Computed values

Crystal & Space group & Theory & Result \\
\hline
antiperovskite PdCu3N & - & r2SCAN & cell volume V 56.75 Å³; number of atoms in the cell 5; volume per atom 11.35 Å³ \\
HfTaTc2 & Fm-3m & r2SCAN & cell volume V 263.7 Å³; number of formula units Z 4 \\
Mn3Sn & P63/mmc & PBE & cell volume V 110.9 Å³; number of atoms in the cell 8 \\
Sr3Ca3As4Bi2 & P-62m & MS-B86bl & cell volume V 390.7 Å³; number of formula units Z 1 \\